First-principles data

Q: What does PBE give for cubic CoPd$_{3}$ [Pm$\bar{3}$m]?
A: The mass density is 10.88 g/cm3, the energy relative to competing phases is 49 meV per atom, the cohesive energy is 3.99 eV per atom and the electronic density of states at the Fermi level N(E$_{F}$) is 1.61 per eV per atom.

Task: estimate the r2SCAN+U result for cubic CoF [Fm$\bar{3}$m].
Answer: mass density 5.71 g/cm3, energy relative to competing phases 753 meV per atom and electronic density of states at the Fermi level N(E$_{F}$) 0.42 per eV per atom

Task: estimate the r2SCAN+rVV10 result for orthorhombic KBa$_{2}$CrTe$_{5}$ [Amm2].
Answer: mass density 5.60 g/cm3, energy relative to competing phases 41 meV per atom, cohesive energy 3.67 eV per atom and electronic density of states at the Fermi level N(E$_{F}$) 0.23 per eV per atom

Task: estimate the r2SCAN+rVV10 result for cubic LaY$_{3}$ [Pm$\bar{3}$m].
Answer: mass density 4.97 g/cm3, energy relative to competing phases 75 meV per atom, cohesive energy 4.24 eV per atom and electronic density of states at the Fermi level N(E$_{F}$) 1.38 per eV per atom

Task: estimate the r²SCAN result for monoclinic CuCrO(PO$_{4}$) [C2/c].
Answer: mass density 4.48 g/cm3, energy relative to competing phases 11 meV per atom and cohesive energy 5.14 eV per atom

Q: What does r2SCAN+rVV10 give for hexagonal CsKPa$_{2}$Se$_{6}$ [P$\bar{6}$m2]?
A: The mass density is 5.32 g/cm3, the energy relative to competing phases is 77 meV per atom and the cohesive energy is 4.69 eV per atom.

Q: What does r²SCAN give for Th2VN3 [Immm]?
A: The mass density is 10.41 g/cm3, the energy relative to competing phases is -51 meV per atom, the cohesive energy is 6.84 eV per atom and the electronic density of states at the Fermi level N(E$_{F}$) is 0.19 per eV per atom.

Q: What does r2SCAN+rVV10 give for RhAs [F-43m]?
A: The mass density is 7.36 g/cm3, the cohesive energy is 4.62 eV per atom and the electronic density of states at the Fermi level N(E$_{F}$) is 0.543 per eV per atom.
When RhAs (cherepanovite, Pnma) is measured, the density is 9.72 g/cm³.

Task: estimate the r²SCAN result for trigonal Ba$_{3}$YSb$_{2}$O$_{9}$ [P$\bar{3}$m1].
Answer: mass density 6.52 g/cm3 and cohesive energy 5.43 eV per atom

Q: What does r²SCAN give for orthorhombic Ba$_{2}$SrPb$_{2}$O$_{7}$ [Pca2$_{1}$]?
A: The mass density is 7.45 g/cm3, the energy relative to competing phases is 11 meV per atom and the cohesive energy is 4.71 eV per atom.

Q: What does r2SCAN+U give for monoclinic CaCoSi$_{2}$O$_{6}$ [C2/c]?
A: The mass density is 3.75 g/cm3 and the energy relative to competing phases is -9 meV per atom.

Task: estimate the PBEsol result for cubic LiScPdPt [F$\bar{4}$3m].
Answer: mass density 9.63 g/cm3 and electronic density of states at the Fermi level N(E$_{F}$) 0.35 per eV per atom

Task: estimate the r²SCAN result for chalcopyrite CuGaS$_{2}$.
Answer: mass density 4.41 g/cm3, energy relative to competing phases -69 meV per atom and cohesive energy 3.86 eV per atom
As measured, it has a density of 4.38 g/cm³ (chalcopyrite, 298 K).

Q: What does r2SCAN+rVV10 give for cubic Cs$_{2}$PbI$_{6}$ [Fm$\bar{3}$m]?
A: The mass density is 5.14 g/cm3, the energy relative to competing phases is 98 meV per atom, the cohesive energy is 2.48 eV per atom and the electronic density of states at the Fermi level N(E$_{F}$) is 0.30 per eV per atom.

Q: What does r²SCAN give for LaZnPO [P4/nmm]?
A: The mass density is 5.75 g/cm3, the energy relative to competing phases is -111 meV per atom and the cohesive energy is 5.00 eV per atom.

Task: estimate the PBEsol result for α-Mg3Bi2 [P-3m1].
Answer: mass density 5.918 g/cm3, average nearest-neighbor distance 2.957 Å, lattice parameter along the a axis 4.662 Å, lattice parameter c 7.317 Å and average distance from the Bi site to its 7 nearest neighbors 3.019 Å
In experiments on Mg3Bi2 (P-3m1), the density is 5.94 g/cm³ (hexagonal) and a = 4.67, c = 7.4 Å (anti-La2O3 type (D5_2)).